formula  symmetry  system  theory  remark  result
BaV$_{2}$O$_{6}$ (barium metavanadate)  P$\bar{3}$1m, trigonal  electrons as charge carriers  HSE06+SOC  -  Seebeck coefficient at 300 K (doping 1e+18 per cm³) -687 μV/K; Seebeck coefficient at 300 K (doping 1e+19 per cm³) -488 μV/K; Seebeck coefficient at 300 K (doping 1e+20 per cm³) -290 μV/K; Seebeck coefficient at 300 K (doping 1e+21 per cm³) -97 μV/K
orthorhombic caesium perchlorate  -  p-type carriers  HSE06+SOC  The holes are so heavy that they may hop rather than move in bands, which the calculation assumes  Seebeck coefficient at 300 K (doping 1e+18 per cm³) 856 μV/K; Seebeck coefficient at 300 K (doping 1e+19 per cm³) 658 μV/K; Seebeck coefficient at 300 K (doping 1e+20 per cm³) 460 μV/K; Seebeck coefficient at 300 K (doping 1e+21 per cm³) 262 μV/K
CoGa3  P42/mnm  electrons  r2SCAN+SOC  The undoped crystal's own electrons and holes change the coefficient by 10 μV/K or more up to 10²¹ per cm³ at 300 K, up to 10²¹ at 600 K and up to 10²¹ at 900 K, and the second set's often at heavier doping and lower temperature too. Those values hang on the overlap, and on giving electrons and holes the same relaxation time  Seebeck coefficient at 300 K (doping 1e+18 per cm³) -5 μV/K; Seebeck coefficient at 300 K (doping 1e+19 per cm³) -5 μV/K; Seebeck coefficient at 300 K (doping 1e+20 per cm³) -5 μV/K; Seebeck coefficient at 300 K (doping 1e+21 per cm³) -7 μV/K
Pb9TiO11  P4  holes  HSE06+SOC  -  Seebeck coefficient at 300 K (doping 1e+18 per cm³) 614 μV/K; Seebeck coefficient at 300 K (doping 1e+19 per cm³) 416 μV/K; Seebeck coefficient at 300 K (doping 1e+20 per cm³) 223 μV/K; Seebeck coefficient at 300 K (doping 1e+21 per cm³) 57 μV/K
LaYCu$_{2}$O$_{2}$S$_{2}$  P4mm, tetragonal  p-type carriers  HSE06+SOC  -  Seebeck coefficient at 300 K (doping 1e+18 per cm³) 590 μV/K; Seebeck coefficient at 300 K (doping 1e+19 per cm³) 392 μV/K; Seebeck coefficient at 300 K (doping 1e+20 per cm³) 204 μV/K; Seebeck coefficient at 300 K (doping 1e+21 per cm³) 66 μV/K
Ca(OH)2  C2/c  holes  r2SCAN+SOC  -  Seebeck coefficient at 300 K (doping 1e+18 per cm³) 665 μV/K; Seebeck coefficient at 300 K (doping 1e+19 per cm³) 467 μV/K; Seebeck coefficient at 300 K (doping 1e+20 per cm³) 276 μV/K; Seebeck coefficient at 300 K (doping 1e+21 per cm³) 127 μV/K
ferroelectric LiTaO3  R3c  electrons  r2SCAN+SOC  -  Seebeck coefficient at 300 K (doping 1e+18 per cm³) -656 μV/K; Seebeck coefficient at 300 K (doping 1e+19 per cm³) -459 μV/K; Seebeck coefficient at 300 K (doping 1e+20 per cm³) -274 μV/K; Seebeck coefficient at 300 K (doping 1e+21 per cm³) -128 μV/K
InMoO4F  C2/m  electrons  HSE06+SOC  -  Seebeck coefficient at 300 K (doping 1e+18 per cm³) -683 μV/K; Seebeck coefficient at 300 K (doping 1e+19 per cm³) -485 μV/K; Seebeck coefficient at 300 K (doping 1e+20 per cm³) -288 μV/K; Seebeck coefficient at 300 K (doping 1e+21 per cm³) -106 μV/K
AlSiO3  P-31m  electrons  r2SCAN+SOC  -  Seebeck coefficient at 300 K (doping 1e+18 per cm³) -775 μV/K; Seebeck coefficient at 300 K (doping 1e+19 per cm³) -577 μV/K; Seebeck coefficient at 300 K (doping 1e+20 per cm³) -380 μV/K; Seebeck coefficient at 300 K (doping 1e+21 per cm³) -194 μV/K
Sr$_{4}$ZrN$_{4}$  P$\bar{1}$, triclinic  p-type carriers  r2SCAN+SOC  The undoped crystal's own electrons and holes change the coefficient by 10 μV/K or more up to 10¹⁸ per cm³ at 900 K, and the second set's often at heavier doping and lower temperature too. Those values hang on the gap, and on giving electrons and holes the same relaxation time. r2SCAN usually makes a gap too narrow. HSE06 gives these bands a gap of 1.76 eV  Seebeck coefficient at 300 K (doping 1e+18 per cm³) 630 μV/K; Seebeck coefficient at 300 K (doping 1e+19 per cm³) 432 μV/K; Seebeck coefficient at 300 K (doping 1e+20 per cm³) 241 μV/K; Seebeck coefficient at 300 K (doping 1e+21 per cm³) 81 μV/K
Sr3Ca3SnS8  R-3m  electrons  HSE06+SOC  -  Seebeck coefficient at 300 K (doping 1e+18 per cm³) -368 μV/K; Seebeck coefficient at 300 K (doping 1e+19 per cm³) -182 μV/K; Seebeck coefficient at 300 K (doping 1e+20 per cm³) -54 μV/K
Ba2B10O17  P-1  holes  HSE06+SOC  The holes are so heavy that they may hop rather than move in bands, which the calculation assumes  Seebeck coefficient at 300 K (doping 1e+18 per cm³) 689 μV/K; Seebeck coefficient at 300 K (doping 1e+19 per cm³) 491 μV/K; Seebeck coefficient at 300 K (doping 1e+20 per cm³) 294 μV/K; Seebeck coefficient at 300 K (doping 1e+21 per cm³) 110 μV/K
Ba$_{2}$Si (dibarium silicide)  Pnma, orthorhombic  p-type carriers  r2SCAN+SOC  The undoped crystal's own electrons and holes change the coefficient by 10 μV/K or more up to 10¹⁸ per cm³ at 300 K, up to 10¹⁹ at 600 K and up to 10²⁰ at 900 K, and the second set's often at heavier doping and lower temperature too. Those values, of which some even have their sign reversed, hang on the gap, and on giving electrons and holes the same relaxation time. r2SCAN usually makes a gap too narrow. HSE06 gives these bands a gap of 0.32 eV  Seebeck coefficient at 300 K (doping 1e+18 per cm³) 290 μV/K; Seebeck coefficient at 300 K (doping 1e+19 per cm³) 233 μV/K; Seebeck coefficient at 300 K (doping 1e+20 per cm³) 87 μV/K; Seebeck coefficient at 300 K (doping 1e+21 per cm³) 57 μV/K
Ba$_{3}$V$_{4}$O$_{13}$  C2/c, monoclinic  p-type carriers  HSE06+SOC  The holes are so heavy that they may hop rather than move in bands, which the calculation assumes  Seebeck coefficient at 300 K (doping 1e+18 per cm³) 755 μV/K; Seebeck coefficient at 300 K (doping 1e+19 per cm³) 556 μV/K; Seebeck coefficient at 300 K (doping 1e+20 per cm³) 357 μV/K; Seebeck coefficient at 300 K (doping 1e+21 per cm³) 151 μV/K
InGa2F9  P321  holes  r2SCAN+SOC  The holes are so heavy that they may hop rather than move in bands, which the calculation assumes  Seebeck coefficient at 300 K (doping 1e+18 per cm³) 768 μV/K; Seebeck coefficient at 300 K (doping 1e+19 per cm³) 569 μV/K; Seebeck coefficient at 300 K (doping 1e+20 per cm³) 372 μV/K; Seebeck coefficient at 300 K (doping 1e+21 per cm³) 183 μV/K
SrRbCl3  Pnma  CB electrons  r2SCAN+SOC  -  Seebeck coefficient at 300 K (doping 1e+18 per cm³) -383 μV/K; Seebeck coefficient at 300 K (doping 1e+19 per cm³) -195 μV/K; Seebeck coefficient at 300 K (doping 1e+20 per cm³) -59 μV/K